When Cl6CsRbU in P-31c is calculated with r2SCAN+U, the conventional cell volume is 685.6 Å³, the number of atoms in the cell is 18 and the volume per atom is 38.09 Å³.

We ran PW91 on NaCl-type tin antimonide and found that its conventional cell volume is 235.5 Å³ and its number of formula units Z is 4.

We ran rev-vdW-DF2 on TaC (tantalum(IV) carbide) in R3m and found that its conventional cell volume (hexagonal axes) is 155.3 Å³ and its number of formula units Z is 6.

When Y2Zr2Se3S3 in Pm is calculated with GGA-PBEsol, the conventional cell volume is 245.1 Å³, the number of formula units Z is 1 and the volume per atom is 24.51 Å³.

We ran HSE on Sr17CaCu18P18 in P-3m1 and found that its conventional cell volume is 1122 Å³ and its number of formula units Z is 1.

When Ti3NbSi2 in Cmmm is calculated with GGA-PBEsol, the conventional cell volume (Z = 4) is 367.7 Å³ and the volume per atom is 15.32 Å³.

When ReO3 (rhenium(VI) oxide) in P6322 is calculated with RPBE, the conventional cell volume (8 atoms) is 96.12 Å³.

We ran GGA-PBE on BiBr6Rb3 in P21/c and found that its conventional cell volume (20 atoms) is 849.4 Å³.

When SnGe12Si in R3m is calculated with GFN1-xTB (tight binding), the conventional cell volume (hexagonal axes) is 1037 Å³ and the number of formula units Z is 3.

We ran r²SCAN on Lu3Pd4Y4 in I4/mmm and found that its conventional cell volume (Z = 2) is 524.3 Å³ and its volume per atom is 23.83 Å³.

When KNbO6SrTi in Pmn21 is calculated with r²SCAN, the conventional cell volume (20 atoms) is 249.6 Å³.

We ran r2SCAN+D4 on Cs3CdH5 in I4/mcm and found that its conventional cell volume (Z = 4) is 869.6 Å³ and its volume per atom is 24.16 Å³.